First-principles data

At the rev-vdW-DF2 level, CaSSe4 (Pmn21) shows a volume of the conventional unit cell (Z = 2) of 398.6 Å³.
At the GGA-PBEsol level, BAl5N6 (P3m1) shows a cell volume of 117.0 Å³, a number of formula units Z of 1 and a volume per atom of 9.747 Å³.
At the GGA-PBEsol level, CsKIn2Cl6 (R3) shows a volume of the conventional unit cell (hexagonal axes) of 941.6 Å³ and a number of formula units Z of 3.
At the GGA-PBE level, ω-Ta (P6/mmm) shows a volume of the unit cell of 55.91 Å³ and a number of atoms in the cell of 3.
At the GGA-PBE level, bcc W shows a conventional cell volume (2 atoms) of 32.24 Å³ and a volume per atom of 16.12 Å³.
According to r2SCAN+SOC, Ta2Ti3Ge (R-3m) has a volume of the conventional unit cell (hexagonal axes, Z = 3) of 299.3 Å³.
At the r²SCAN level, InGaPSb (P3m1) shows a volume of the unit cell of 109.6 Å³ and a number of formula units Z of 1.
At the GGA-PBE level, Mn4Al11 (P-1) shows a unit cell volume (Z = 1) of 210.6 Å³.
At the r2SCAN+rVV10 level, Zn11Fe4PtI32 (P1) shows a volume of the unit cell (48 atoms) of 1796 Å³.
At the DFT-LDA level, NiSiH6 (P4/mmm) shows a cell volume (Z = 1) of 64.38 Å³.
According to GGA-PBEsol, VPO5 (C2/m) has a unit cell volume (Z = 4) of 331.0 Å³.
According to PET-OMat-S (machine-learned potential), TiNb2WP4 (Pmm2) has a unit cell volume of 124.3 Å³ and a number of formula units Z of 1.
At the PBE+U level, Hg2CoNb2O8 (C2/c) shows a unit-cell volume of 683.8 Å³, a number of formula units Z of 4 and a volume per atom of 13.15 Å³.
According to r²SCAN, Ti2TcGa (P4/mmm) has a volume of the conventional unit cell of 122.0 Å³ and a number of formula units Z of 2.
At the r²SCAN level, NaGe3P3 (Pmc21) shows a cell volume V of 318.9 Å³, a number of atoms in the cell of 14 and a volume per atom of 22.78 Å³.
According to mBEEF, Co4RuWSi4 (Cmmm) has a cell volume (20 atoms) of 237.1 Å³.
At the GGA-PBEsol level, Sr4Br7Cl (Pm) shows a conventional cell volume of 400.8 Å³ and a number of atoms in the cell of 12.
According to r2SCAN+rVV10, Ge3Te2S (P-3m1) has a unit cell volume of 142.5 Å³ and a number of formula units Z of 1.
At the GGA-PBEsol level, KAcZr2O6 (Cm) shows a unit cell volume (20 atoms) of 280.8 Å³ and a volume per atom of 14.04 Å³.
According to r²SCAN, Ge3P4 (P-43m) has a unit-cell volume (Z = 1) of 142.7 Å³.
At the GGA-PBEsol level, LaRhP (P-6m2) shows a cell volume V (3 atoms) of 60.16 Å³ and a volume per atom of 20.05 Å³.
According to GGA-PBE, HfSnSi2O8 (I-4m2) has a unit cell volume of 264.4 Å³ and a number of atoms in the cell of 24.
At the r²SCAN level, La10S19 (P42/n) shows a cell volume V of 1376 Å³ and a number of atoms in the cell of 58.
At the r²SCAN level, Eu2HfO4Cl2 (I4/mmm) shows a volume of the unit cell (18 atoms) of 287.1 Å³ and a volume per atom of 15.95 Å³.